{"formula": "double perovskite Sr2TiMoO6", "sg": "Fm-3m, #225", "xc": "HISS", "computed bandgap [eV]": 0.00}
{"formula": "tetragonal TiNb2Cu12", "sg": "I4/m, #87", "xc": "DFT-HSE06", "computed bandgap [eV]": 0.00}
{"formula": "triclinic Ni10Co7Fe6Si7O40", "sg": "P1, #1", "xc": "DFT-HSE06", "computed bandgap [eV]": 1.57}
{"formula": "orthorhombic Ti2WCo3Ge3 (010)", "sg": "Amm2, #38", "case": "10.5 Å film", "xc": "HSEsol", "computed bandgap [eV]": 0.00}
{"formula": "monoclinic Zr8AuAl2Pb4N4", "sg": "Pm, #6", "xc": "DFT-PBEsol", "computed bandgap [eV]": 0.00}
{"formula": "monoclinic Mn3FeGe2F12", "sg": "C2, #5", "case": "on the lattice of Mn3FeSn2F12", "xc": "PBE0", "computed bandgap [eV]": 4.73}
{"formula": "triclinic C9H9NO5S", "sg": "P-1, #2", "xc": "DFT-HSE06", "computed bandgap [eV]": 3.49}
{"formula": "tremolite Ca2Mg5Si8O22(OH)2", "xc": "PBE0", "computed bandgap [eV]": 7.60}
{"formula": "InAl4P5", "sg": "Imm2", "case": "+6.75% shear strain between [100] and [001]", "xc": "GW (G₀W₀@r²SCAN)", "computed bandgap [eV]": 1.97}
{"formula": "triclinic C6H6BBrO2", "sg": "P-1, #2", "xc": "DFT-HSE06", "computed bandgap [eV]": 4.58}
{"formula": "hexagonal Dy2Ni12P7", "sg": "P-6, #174", "xc": "DFT-r2SCAN", "remark": "4f levels left out", "computed bandgap [eV]": 0.00}
{"formula": "hexagonal K2ReO3", "sg": "P6_3/mcm, #193", "xc": "DFT-HSE06", "computed bandgap [eV]": 3.32}
{"formula": "CaPd3B", "sg": "Pm-3m", "xc": "LDA (VWN)", "computed bandgap [eV]": 0.00}
{"formula": "orthorhombic HfZr11Si6", "sg": "Fmm2, #42", "xc": "DFT-r2SCAN", "computed bandgap [eV]": 0.00}
{"formula": "AgTiO(PO4)", "sg": "Pna21", "xc": "DFT-r2SCAN", "computed bandgap [eV]": 2.79}
{"formula": "monoclinic Ni5CoBr12", "sg": "C2/m, #12", "xc": "DFT-HSE06", "computed bandgap [eV]": 3.38}
{"formula": "monoclinic Na3La2TmTe6", "sg": "C2/m, #12", "xc": "DFT-HSE06", "remark": "4f levels left out", "computed bandgap [eV]": 1.99}
{"formula": "CsAmNb2O7", "sg": "Pmc21", "xc": "DFT-HSE06", "computed bandgap [eV]": 2.70}
{"formula": "VMo6", "sg": "R-3m", "case": "(10-11) surface, 3.7 Å film", "xc": "DFT-r2SCAN", "computed bandgap [eV]": 0.00}
{"formula": "trigonal (H3O)2TiF6", "sg": "P321, #150", "xc": "DFT-HSE06", "computed bandgap [eV]": 7.10}
{"formula": "ZnVFeO4", "sg": "Fd-3m, #227", "case": "random alloy", "xc": "DFT-HSE06", "computed bandgap [eV]": 2.09}
{"formula": "orthorhombic MnF5", "sg": "Pnma, #62", "xc": "DFT-HSE06", "computed bandgap [eV]": 2.16}
{"formula": "Sr2TeSeV4O16", "sg": "C2/m", "xc": "DFT-HSE06", "computed bandgap [eV]": 2.43}
{"formula": "V6Ga2C", "sg": "I4/mmm", "case": "+1.5% biaxial strain in the (100) plane", "xc": "DFT (LDA)", "computed bandgap [eV]": 0.00}